Calculated properties

Task: estimate the DFT (r2SCAN) result for GeMoO2 in #166.
Answer: conventional cell volume (hexagonal axes) 140.9 Å³ and number of atoms in the cell 12

Task: estimate the SevenNet-0+D3(BJ) (machine-learned potential) result for GaScO3 in #12.
Answer: conventional cell volume (20 atoms) 240.6 Å³

Q: What does DFT (PBEsol) give for HfSiC2 in #156?
A: The conventional cell volume is 156.2 Å³ and the number of atoms in the cell is 12.

Task: estimate the MACE-MPA-0 (machine-learned potential) result for yttrium orthophosphate in #180.
Answer: conventional cell volume (Z = 3) 372.6 Å³ and volume per atom 20.70 Å³

Task: estimate the PET-OMAD-S (machine-learned potential) result for Sn2NCl in R-3m.
Answer: conventional cell volume (hexagonal axes, 12 atoms) 237.3 Å³

Task: estimate the DFT (PBE) result for SnMgLi2 in #123.
Answer: conventional cell volume 77.64 Å³ and number of formula units Z 1

Task: estimate the rVV10 result for C9H7N3 in P-1.
Answer: conventional cell volume 387.4 Å³, number of formula units Z 2 and volume per atom 10.20 Å³

Task: estimate the DFT (r2SCAN) result for ZnNi2Co in #123.
Answer: conventional cell volume (4 atoms) 44.52 Å³

Task: estimate the DFT (r2SCAN) result for PtK2P2 in #63.
Answer: conventional cell volume 529.0 Å³ and number of atoms in the cell 20

Task: estimate the BLYP result for IrCrTa2 in #123.
Answer: conventional cell volume (Z = 1) 64.54 Å³

Q: What does rev-vdW-DF2 give for GaB2P3 in P3m1?
A: The conventional cell volume (6 atoms) is 86.28 Å³.

Task: estimate the MACE-MPA-0 (machine-learned potential) result for Sn2Zn3Ni3 in #25.
Answer: conventional cell volume (Z = 1) 119.4 Å³

Task: estimate the DFT (PBEsol) result for In9Ir2La in #191.
Answer: conventional cell volume 280.1 Å³ and number of formula units Z 1

Task: estimate the WC result for AlCu2Ni in #216.
Answer: conventional cell volume (Z = 4) 185.7 Å³

Task: estimate the DFT (PBEsol) result for Ta3NbSn2S12 in P1.
Answer: conventional cell volume 396.3 Å³, number of formula units Z 1 and volume per atom 22.02 Å³

Task: estimate the SevenNet-0 (machine-learned potential) result for RhCsF6 in #148.
Answer: conventional cell volume (hexagonal axes, Z = 3) 451.7 Å³ and volume per atom 18.82 Å³

Task: estimate the DFT (r2SCAN) result for AlW3 in #129.
Answer: conventional cell volume 124.5 Å³, number of formula units Z 2 and volume per atom 15.56 Å³

Task: estimate the MACE-MPA-0 (machine-learned potential) result for SnMo5 in #65.
Answer: conventional cell volume 197.6 Å³ and number of formula units Z 2

Task: estimate the r2SCAN+rVV10 result for SbICl2 in #11.
Answer: conventional cell volume 259.4 Å³ and number of formula units Z 2

Task: estimate the MACE-MPA-0 (machine-learned potential) result for ThCr2Si2-type Fe2HoSi2 in #139.
Answer: conventional cell volume 148.9 Å³ and number of formula units Z 2

Task: estimate the DFT (PBE) result for L12 PtNi3 in Pm-3m.
Answer: conventional cell volume (Z = 1) 48.80 Å³

Task: estimate the optB88-vdW result for lanthanum mononitride in #194.
Answer: conventional cell volume 73.77 Å³, number of formula units Z 2 and volume per atom 18.44 Å³

Task: estimate the r2SCAN+rVV10 result for GeSiAs2 in P63/mmc.
Answer: conventional cell volume 377.0 Å³ and number of formula units Z 4

Q: What does DFT (r2SCAN) give for HgK2GeSe4 in #121?
A: The conventional cell volume is 448.4 Å³ and the number of formula units Z is 2.

Task: estimate the MACE-MPA-0 (machine-learned potential) result for NbY6S12 in #148.
Answer: conventional cell volume (hexagonal axes) 1342 Å³, number of atoms in the cell 57 and volume per atom 23.55 Å³

Task: estimate the DFT (PBEsol) result for HfZn3AlGa2 in C2/m.
Answer: conventional cell volume 244.5 Å³ and number of atoms in the cell 14

Task: estimate the PET-OMAD-S (machine-learned potential) result for AlGaAs2 in #44.
Answer: conventional cell volume 296.7 Å³, number of formula units Z 4 and volume per atom 18.55 Å³

Q: What does DFT (LDA) give for cubic perovskite barium titanium oxide?
A: The conventional cell volume (5 atoms) is 61.14 Å³.

Task: estimate the DFT (PBE) result for yttrium orthotantalate in #4.
Answer: conventional cell volume (12 atoms) 145.2 Å³

Task: estimate the HSEsol result for PbSn5S6 in C2/m.
Answer: conventional cell volume (24 atoms) 573.0 Å³ and volume per atom 23.87 Å³

Task: estimate the HSE06+D3 result for Cs2NaLi4SbTe2 in I4/mmm.
Answer: conventional cell volume 523.6 Å³ and number of atoms in the cell 20

Q: What does PET-MAD-S 1.6 (machine-learned potential) give for B19 IrW in #51?
A: The conventional cell volume is 59.72 Å³ and the number of formula units Z is 2.